DFT results

CaLaBi$_{6}$ (P4/mmm, No. 123)
functional: r2SCAN+rVV10
unscreened Drude plasma frequency ħω_p: 6.16 eV
lowest volume plasmon energy E$_{p}$: 13.42 eV
LSPR quality factor −ε′/ε″ (λ = 633 nm): 0.82
solar absorptance of an opaque sample: 28 %
visible light transmittance of a 10 nm film: 20 %
hyperbolic bandwidth: 0.00 eV

CaCoSn$_{2}$ (Cmcm, No. 63)
functional: r2SCAN
volume per atom: 21.3 Å³ per atom

Sc$_{4}$FeCo (P4/mmm, No. 123)
functional: PBEsol
D(E) averaged from about 0.2 eV below to about 0.2 eV above E$_{F}$: 0.697 states/eV per atom
spin polarisation of the electronic states near the Fermi level: 6.48 %
largest on-site spin moment: 0.664 Bohr magnetons

C$_{22}$H$_{10}$Br$_{2}$F$_{4}$ (P$\bar{1}$, No. 2)
functional: r2SCAN+rVV10
hole effective mass along a direction 19° from [011]: 7.2 m0
hole effective mass along a direction 19° from [101]: 19 m0
hole effective mass at 19 degrees from the direction perpendicular to the bc plane: 43 m0